VWCN (P3m1)
functional: PBEsol
elastic constant C13: 150.1 GPa
elastic constant C33: 907.2 GPa
elastic constant C44: 272.2 GPa
Drude plasma energy (mean over directions): 2.129 eV
Drude plasma energy (in the basal plane): 2.199 eV
Drude plasma energy (along c): 1.981 eV

Mg3Hg2S5 (I-4m2)
functional: PBEsol
elastic constant C13: 52.64 GPa
elastic constant C33: 66.10 GPa
elastic constant C44: 26.06 GPa
Poisson's ratio (Hill average): 0.368
longitudinal speed of sound in a polycrystal: 4.277 km/s
transverse speed of sound in a polycrystal: 1.954 km/s

B$_{2}$SbAs (P$\bar{4}$m2)
functional: r2SCAN
elastic constant C13: 62.88 GPa
elastic constant C33: 238.5 GPa
elastic constant C44: 125.0 GPa
Poisson's ratio (Hill average): 0.154
Vickers hardness (empirical estimate): 16.30 GPa
longitudinal speed of sound in a polycrystal: 6.803 km/s

Ta$_{2}$AuAl (I4/mmm)
functional: r2SCAN
elastic constant C13: 142.2 GPa
elastic constant C33: 281.6 GPa
elastic constant C44: 116.2 GPa
Poisson's ratio (Hill average): 0.373

Li2RaPbSe4 (I-42m)
functional: PBEsol
elastic constant C13: 22.17 GPa
elastic constant C33: 40.08 GPa
elastic constant C44: 14.59 GPa
Poisson's ratio (Hill average): 0.298
longitudinal speed of sound in a polycrystal: 3.052 km/s
transverse speed of sound in a polycrystal: 1.637 km/s

Sc2ZrIn (P4/mmm)
functional: PBEsol
elastic constant C13: 67.40 GPa
elastic constant C33: 95.43 GPa
elastic constant C44: 75.71 GPa
Poisson's ratio (Hill average): 0.260
longitudinal speed of sound in a polycrystal: 4.963 km/s
transverse speed of sound in a polycrystal: 2.826 km/s

CsGeSbI$_{6}$ (P312)
functional: LDA
remark: doubtful: it relaxed to a cell whose proportions differ from the given one's by over 8%
elastic constant C13: 9.94 GPa
elastic constant C33: 11.69 GPa
elastic constant C44: 5.44 GPa
Poisson's ratio (Hill average): 0.368
longitudinal speed of sound in a polycrystal: 2.026 km/s
transverse speed of sound in a polycrystal: 0.926 km/s

Co$_{6}$N (P$\bar{3}$1m)
functional: PBEsol
elastic constant C13: 170.8 GPa
elastic constant C33: 376.9 GPa
elastic constant C44: 97.66 GPa
largest spin moment on one atom: 1.352 μB
Poisson's ratio (Hill average): 0.316
longitudinal speed of sound in a polycrystal: 6.437 km/s

MgHg$_{2}$Be$_{2}$Te$_{5}$ (I$\bar{4}$m2)
functional: PBEsol
elastic constant C13: 38.97 GPa
elastic constant C33: 68.31 GPa
elastic constant C44: 21.08 GPa
Poisson's ratio (Hill average): 0.329
longitudinal speed of sound in a polycrystal: 3.389 km/s
transverse speed of sound in a polycrystal: 1.712 km/s

NaCuS (P63/mmc)
functional: PBEsol
elastic constant C13: 18.91 GPa
elastic constant C33: 49.03 GPa
elastic constant C44: 17.04 GPa
Poisson's ratio (Hill average): 0.274
longitudinal speed of sound in a polycrystal: 4.891 km/s
transverse speed of sound in a polycrystal: 2.728 km/s

BaInP (P3m1)
functional: PBEsol
elastic constant C13: 27.93 GPa
elastic constant C33: 50.49 GPa
elastic constant C44: 29.80 GPa
Poisson's ratio (Hill average): 0.258
longitudinal speed of sound in a polycrystal: 3.606 km/s
transverse speed of sound in a polycrystal: 2.059 km/s

ScGaAlN$_{3}$ (I4mm)
functional: PBEsol
elastic constant C13: 159.7 GPa
elastic constant C33: 374.5 GPa
elastic constant C44: 194.9 GPa
Poisson's ratio (Hill average): 0.217
longitudinal speed of sound in a polycrystal: 9.095 km/s
transverse speed of sound in a polycrystal: 5.470 km/s